Compound	Symmetry	Functional	V/N [Å³ per atom]
Ti3RePt2	P4/mmm	r2SCAN meta-GGA	15.4
MoPdW2	P4/mmm	DFT (PBEsol)	15.3